Computed values

## triclinic Pb3Ti2SnO12(010) [P-1]
band alignment in G0W0 (on r²SCAN's bands) results
surface G0W0 ionization potential: 8.37 eV
G0W0 electron affinity of the most stable surface: 5.96 eV